Computed values

La2GeHI [No. 160] by PBE => unit cell volume (hexagonal axes, 15 atoms) 407.6 Å³
V2WRu2Si [No. 164] by r2SCAN => unit cell volume (6 atoms) 79.98 Å³, volume per atom 13.33 Å³
BaAu2GaAl [No. 119] by r2SCAN+D3(BJ)-ATM+SOC => volume of the conventional unit cell 226.3 Å³, number of atoms in the cell 10, volume per atom 22.63 Å³
BaCu2O3 [No. 10] by MACE-MPA-0 (machine-learned potential) => unit cell volume 93.23 Å³, number of formula units Z 1
GaAlSb2 [P3m1] by PBEsol => unit cell volume (12 atoms) 356.0 Å³
rock-salt NbN by PBE => cell volume V (Z = 4) 85.76 Å³
Ba3SeTe2 [No. 164] by PET-MAD-S 1.6 (machine-learned potential) => unit-cell volume 246.5 Å³, number of atoms in the cell 6
Hg3S2Se [P-4m2] by PBEsol => unit cell volume 317.8 Å³, number of formula units Z 2
PtHfTeSe6 [No. 10] by r2SCAN+rVV10 => volume of the unit cell 441.7 Å³, number of atoms in the cell 18
Ge3C [No. 166] by HSEsol => cell volume (hexagonal axes, 24 atoms) 403.3 Å³
cubic SrHfO3 [No. 221] by PET-OMAD-S+D3(BJ) (machine-learned potential) => volume of the conventional unit cell (5 atoms) 67.63 Å³
Ba2NbO4 [No. 139] by PBEsol => conventional cell volume 219.7 Å³, number of atoms in the cell 14, volume per atom 15.69 Å³